When Ni4AgPdSn2 (R3m) is calculated with PET-OMat-S (machine-learned potential), the unit-cell volume (hexagonal axes) is 352.0 Å³ and the number of formula units Z is 3.
We ran DFT-PBE on InV2CoH6 (Amm2) and found that its unit cell volume (20 atoms) is 159.7 Å³ and its volume per atom is 7.984 Å³.
When 2H-WSSe is calculated with LDA+SOC, the unit cell volume (6 atoms) is 109.5 Å³ and the volume per atom is 18.25 Å³.
When PdIn5S8 (F-43m) is calculated with DFT-r2SCAN, the unit-cell volume is 1261 Å³ and the number of atoms in the cell is 56.
We ran SevenNet-l3i5+D3(BJ) (machine-learned potential) on CaSbO3 (R-3) and found that its unit cell volume (hexagonal axes) is 411.3 Å³ and its number of atoms in the cell is 30.
We ran rVV10 on tetragonal pentamolybdenum trisilicide (I4/mcm) and found that its volume of the conventional unit cell is 469.1 Å³, its number of formula units Z is 4 and its volume per atom is 14.66 Å³.
When C9H15N9OZn (Cc) is calculated with r²SCAN+rVV10, the unit cell volume is 1302 Å³ and the number of atoms in the cell is 140.
When Na2CdSTe (P3m1) is calculated with PET-OMat-S (machine-learned potential), the unit cell volume (5 atoms) is 135.8 Å³ and the volume per atom is 27.16 Å³.
When fluorite-type lutetium dihydride is calculated with AM05, the volume of the unit cell (Z = 4) is 122.9 Å³.
When Li2SiH6 (P42/mnm) is calculated with DFT-r2SCAN, the volume of the conventional unit cell is 144.5 Å³ and the number of formula units Z is 2.
We ran PET-OMat-S (machine-learned potential) on Zr2VNi3 (R-3m) and found that its unit cell volume (hexagonal axes) is 263.0 Å³, its number of atoms in the cell is 18 and its volume per atom is 14.61 Å³.
We ran MS0 on ZrPtAl (P63/mmc) and found that its unit cell volume (Z = 2) is 102.1 Å³ and its volume per atom is 17.01 Å³.
We ran DFT-PBE on Mn2NiAuAs2 (R3m) and found that its unit cell volume (hexagonal axes) is 314.7 Å³ and its number of atoms in the cell is 18.
When RhAl2Cu2 (P4/m) is calculated with DFT-PBEsol, the cell volume V is 128.2 Å³ and the number of formula units Z is 2.
We ran SevenNet-0 (machine-learned potential) on BaMgIn3 (I-4m2) and found that its cell volume V (10 atoms) is 306.1 Å³ and its volume per atom is 30.61 Å³.
We ran LAK on Sr-åkermanite (strontium magnesium disilicate) and found that its volume of the unit cell (24 atoms) is 334.7 Å³.